First-principles data

Task: estimate the r2SCAN+rVV10 result for tetragonal BCuS₄Si in I-4, No. 82.
Answer: total spin moment per formula unit 0.00 μB

Task: estimate the DFT (r2SCAN) result for tetragonal Ag₄CaLa₄Mg in P4/m, No. 83.
Answer: magnetic moment 0.00 μB per formula unit

Task: estimate the DFT (PBE) result for orthorhombic Al₃CoNi₂ in Cmmm, No. 65.
Answer: net magnetic moment 0.30 μB/formula unit

Q: What does hybrid DFT (HSE06) give for trigonal AsBaMoO₆ in P312, No. 149 (remark: other calculations of this phase find no net moment)?
A: The total spin moment is 1.00 μB per formula unit.

Task: estimate the r2SCAN+U result for monoclinic CaFeO₄V in P2₁/c, No. 14.
Answer: total magnetic moment per formula unit 0.00 μB

Q: What does BEEF-vdW give for tetragonal CoMn₃ in P4/nmm, No. 129?
A: The magnetic moment per formula unit is 0.00 μB.

Q: What does DFT (PBEsol) give for SrIrFeGe2 in F222 (remark: doubtful: it relaxed to a cell whose proportions differ from the given one's by over 8%; another spin order may be lower)?
A: The net magnetic moment is 0.62 μB/formula unit.

Q: What does DFT (r2SCAN) give for rhombohedral B₅O₁₅Sc₃Sr₃ in R3, No. 146?
A: The net moment is 0.00 μB/formula unit.